Within GGA-PBEsol, antifluorite magnesium stannide is found to have a volume of the unit cell of 306.4 Å³ and a number of atoms in the cell of 12.
Within r²SCAN, monoclinic Cu2ZnGeTeS3 (Cm) is found to have a volume of the unit cell of 327.4 Å³ and a number of atoms in the cell of 16.
Within GGA-PBEsol, tetragonal TaZrCN (P4/mmm) is found to have a volume of the unit cell of 45.44 Å³, a number of formula units Z of 1 and a volume per atom of 11.36 Å³.
tetragonal SrAu6Si2 (P4/mmm) was studied in r²SCAN, where its volume of the unit cell equals 170.2 Å³ and its number of formula units Z equals 1.
Within r²SCAN, orthorhombic CuOsF7 (Imma) is found to have a volume of the unit cell of 543.6 Å³ and a number of atoms in the cell of 36.
tetragonal LaFeSi3 (I4mm) was studied in r²SCAN, where its volume of the unit cell equals 169.4 Å³ and its number of atoms in the cell equals 10.
Within r2SCAN+rVV10, orthorhombic GaTaO4 (gallium tantalate) (Pnc2) is found to have a volume of the unit cell (12 atoms) of 126.6 Å³.
Within DFT-LDA, orthorhombic CsTiTeSe (Pmm2) is found to have a volume of the unit cell (Z = 1) of 150.0 Å³ and a volume per atom of 37.49 Å³.
Within r2SCAN+rVV10, hexagonal BaTl3 (P63/mmc) is found to have a volume of the unit cell (8 atoms) of 259.8 Å³.
Within RPBE, trigonal ScF3 (scandium trifluoride) (P-3m1) is found to have a volume of the unit cell of 50.83 Å³ and a number of formula units Z of 1.
Within DFT-LDA, tetragonal AgHg2ScSe4 (I-42m) is found to have a volume of the unit cell (Z = 2) of 434.2 Å³.
orthorhombic LaPm2Si4 (Immm) was studied in r²SCAN, where its volume of the unit cell (Z = 2) equals 317.4 Å³ and its volume per atom equals 22.67 Å³.